First-principles data

According to DFT (PBEsol), ZnAl4Si in I41/amd has a lowest ω$_{opt}$(Γ) (< 0 if imaginary) of 107.2 cm⁻¹.